Calculations on monoclinic Mn₂Co₄AlSi (C2/m, #12) with DFT (PBEsol) yield a net spin moment of 1.12 μB per atom.

Calculations on cubic BaSrCrTaO₆ (F-43m, #216) with HSE06 hybrid DFT (remark: not the ground state) yield a net spin moment of 0.30 μB per atom.

With mBEEF, we obtain for SrRuO3 (I4/mcm) (-2% uniaxial strain along [001]) a net spin moment of 0.40 μB per atom. As measured, unstrained SrRuO3 (perovskite) has a saturation moment per atom of 0.32 μB (approximate, ground state).

With r2SCAN meta-GGA, we obtain for MnCo5Ge3 (P63/mcm) (remark: the magnetic order is undecided) a net spin moment of 0.58 μB per atom.

With r2SCAN meta-GGA, we obtain for cubic NaYNiH₆ (F-43m, #216) a net spin moment of 0.00 μB per atom.

Calculations on chalcopyrite CuAlS2 (I-42d) with SCAN yield a net spin moment of 0.00 μB per atom.

Calculations on MgMnZn6 (Pmm2) with r2SCAN meta-GGA yield a net spin moment of 0.47 μB per atom.

Calculations on CrSnO2 (P63/mmc) with DFT-LDA yield a net spin moment of 0.73 μB per atom.